DFT results

Task: estimate the r²SCAN+U result for Cu3LaTl2F12 (space group P-1).
Answer: mean Bader basin volume (Tl) 29.8 Å³, mean Bader basin volume (La) 16.8 Å³, mean Bader basin volume (Cu) 8.4 Å³ and mean Bader basin volume (F) 13.7 Å³